Computed values

1. Sr2ScPt4Ge3 (P-4m2): r2SCAN wavelength of the dip in reflectivity 480 nm, reflectance at the dip 39 %
2. Sc3NS2 (P-3m1): r2SCAN wavelength of the dip in reflectivity 450 nm, reflectance at the dip 12 %
3. LaRu2Si2N (I4/mmm): r2SCAN wavelength of the dip in reflectivity 570 nm, reflectance at the dip 39 %
4. La3RhPd2In2Sn (Amm2): r2SCAN wavelength of the dip in reflectivity 420 nm, reflectance at the dip 43 %
5. SrLa3Pt8 (R3m): r2SCAN wavelength of the dip in reflectivity 490 nm, reflectance at the dip 48 %
6. ordered ZrFeRhGa0.5Al0.5 (P-4m2): r2SCAN wavelength of the dip in reflectivity 620 nm, reflectance at the dip 43 %
7. Y2RhAu (Amm2): r2SCAN wavelength of the dip in reflectivity 540 nm, reflectance at the dip 50 %
8. SrTiGe3 (P63/mmc): r2SCAN wavelength of the dip in reflectivity 610 nm, reflectance at the dip 46 %
9. TmPt2 (Fd-3m): r2SCAN wavelength of the dip in reflectivity 660 nm, reflectance at the dip 46 %
10. LaNiIn3 (I4mm): r2SCAN wavelength of the dip in reflectivity 420 nm, reflectance at the dip 48 %
11. Ba3Au2Zn (P4/mmm): r2SCAN wavelength of the dip in reflectivity 400 nm, reflectance at the dip 14 %
12. LaNiAl6 (P4/mmm): r2SCAN wavelength of the dip in reflectivity 610 nm, reflectance at the dip 55 %
13. ScNi3B2 (Imma): r2SCAN wavelength of the dip in reflectivity 430 nm, reflectance at the dip 41 %
14. ScZrNiRu (Pmmm): r2SCAN wavelength of the dip in reflectivity 540 nm, reflectance at the dip 45 %
15. ThAuSi (P-6m2): r2SCAN wavelength of the dip in reflectivity 670 nm, reflectance at the dip 42 %
16. MnCu3 (Pm-3m): r2SCAN wavelength of the dip in reflectivity 620 nm, reflectance at the dip 47 %
17. ScTi2V (P4/mmm): r2SCAN wavelength of the dip in reflectivity 520 nm, reflectance at the dip 48 %
18. Y2ScSe3 (Immm): r2SCAN wavelength of the dip in reflectivity 400 nm, reflectance at the dip 7 %
19. Sr4In2N (I41/amd): r2SCAN wavelength of the dip in reflectivity 520 nm, reflectance at the dip 44 %
20. Ca4LaAg5 (P4/mmm): r2SCAN wavelength of the dip in reflectivity 610 nm, reflectance at the dip 59 %
21. CoInSn (F-43m): r2SCAN wavelength of the dip in reflectivity 560 nm, reflectance at the dip 51 %
22. La2Cu3ZnAl4 (P-4m2): r2SCAN wavelength of the dip in reflectivity 660 nm, reflectance at the dip 47 %
23. Sc2Ni3Si (R-3m): r2SCAN wavelength of the dip in reflectivity 400 nm, reflectance at the dip 42 %
24. Sc2PtCu2 (Immm): r2SCAN wavelength of the dip in reflectivity 460 nm, reflectance at the dip 41 %
25. Mg2RhAu4 (I4/mmm): r2SCAN wavelength of the dip in reflectivity 550 nm, reflectance at the dip 52 %
26. TiCoPdSn (F-43m): r2SCAN wavelength of the dip in reflectivity 500 nm, reflectance at the dip 39 %
27. Ca5Al9 (R-3m): r2SCAN wavelength of the dip in reflectivity 700 nm, reflectance at the dip 55 %
28. Ti2PdPt3 (Cmmm): r2SCAN wavelength of the dip in reflectivity 460 nm, reflectance at the dip 55 %
29. NiTi2S4 (Fd-3m): r2SCAN wavelength of the dip in reflectivity 410 nm, reflectance at the dip 24 %
30. Cu7GaSi2 (I4/mmm): r2SCAN wavelength of the dip in reflectivity 430 nm, reflectance at the dip 26 %
31. ordered BaPd2Sb0.5As1.5 (P-4m2): r2SCAN wavelength of the dip in reflectivity 470 nm, reflectance at the dip 21 %
32. Dy4Ir7Ge6 (Im-3m): r2SCAN wavelength of the dip in reflectivity 410 nm, reflectance at the dip 47 %